First-principles data

At the r²SCAN shifted to the HSE06 gap level, Cs3(SeO4)2 in C2, No. 5 shows a refractive index at long wavelengths of 1.79, an electronic permittivity of 3.20, a refractive index at 589 nm of 2.52, a birefringence at long wavelengths of 0.394, a birefringence at 589 nm of 1.956 and an onset of direct absorption at 1 per μm of 2.17 eV.

According to r2SCAN meta-GGA, Nb5GaSb2 in I4/mcm, No. 140 has a density of 8.84 g/cm³, an energy above competing phases of 9 meV/atom, a cohesive energy of 5.40 eV/atom and a states at Fermi level of 0.45 per eV per atom.